Calculated properties

compound	symmetry	method	total magnetic moment [μB/formula unit]
KNaTiGeO5	No. 129	r²SCAN	0.00
YInSe2Br2	Pmm2	r2SCAN+rVV10	0.00